trigonal Cs3Bi2Cl9 [No. 164] / DFT (r2SCAN) / clamped-ion dielectric permittivity ε(∞) 3.31
LiCuZrS3 [Cmc21] / DFT (r2SCAN) / clamped-ion dielectric permittivity ε(∞) 8.10 / frequency of the lowest-lying optic mode at the zone centre 49 cm-1 / ω_max(Γ) with LO–TO splitting 362 cm-1 / average frequency of the IR-active modes 58 cm-1
monoclinic BiScTe3 [No. 12] / DFT (r2SCAN) / clamped-ion dielectric permittivity ε(∞) 14.32
monoclinic Ba(N3)2 [No. 12] / DFT (r2SCAN) / clamped-ion dielectric permittivity ε(∞) 2.77 / frequency of the lowest-lying optic mode at the zone centre 117 cm-1 / ω_max(Γ) with LO–TO splitting 2252 cm-1
Ba4Hf3TiO12 [Im-3m] / DFT (r2SCAN) / clamped-ion dielectric permittivity ε(∞) 4.69 / frequency of the lowest-lying optic mode at the zone centre 19 cm-1 / ω_max(Γ) with LO–TO splitting 803 cm-1 / average frequency of the IR-active modes 19 cm-1
cryolite-type Na3LuF6 / DFT (r2SCAN) / clamped-ion dielectric permittivity ε(∞) 1.95 / frequency of the lowest-lying optic mode at the zone centre -47 cm-1 / ω_max(Γ) with LO–TO splitting 495 cm-1
NaHoTi2O6 [Pmc21] / DFT (r2SCAN) / clamped-ion dielectric permittivity ε(∞) 5.27 / frequency of the lowest-lying optic mode at the zone centre 113 cm-1 / ω_max(Γ) with LO–TO splitting 864 cm-1 / average frequency of the IR-active modes 189 cm-1
KMg(CO3)F [P-6] / DFT (r2SCAN) / clamped-ion dielectric permittivity ε(∞) 2.23 / frequency of the lowest-lying optic mode at the zone centre 143 cm-1 / ω_max(Γ) with LO–TO splitting 1567 cm-1 / average frequency of the IR-active modes 192 cm-1